formula & symmetry & case & method & remark & result \\
\hline
CsAc(SO4)2 & P21/m & - & DFT (r2SCAN) & - & nearest-neighbour bond length d(S–O) 1.47 angstrom; nearest-neighbour bond length d(Ac–O) 2.51 angstrom; nearest-neighbour bond length d(Cs–O) 2.99 angstrom \\
Yb$_{2}$O$_{2}$S (ytterbium oxysulfide) & P-3m1, #164 & - & SG4 & 4f levels left out & hole eff. mass (directional harmonic avg.) 0.880 m0 \\
InGeWO$_{6}$ & P4$_{2}$nm, #102 & at 600 K & r2SCAN+U & - & frequency at which the normalised accumulated lattice thermal conductivity for 100 nm crystallites reaches 50% 94 cm-1; frequency at which the normalised accumulated lattice thermal conductivity for 100 nm crystallites reaches 90% 239 cm-1 \\
Ni$_{2}$VB$_{4}$ & Immm, #71 & - & DFT (r2SCAN) & metallic, and in good metals electrons carry most of the heat & ratio of bulk to shear moduli (K/G) 1.75; P-wave velocity V$_{P}$ 8.83 km/s; shear sound velocity 5.03 km/s; Debye sound velocity v$_{D}$ 5.59 km/s; Debye temperature θ$_{D}$ 837 K; minimum lattice contribution to the thermal conductivity 2.7 W/m-K \\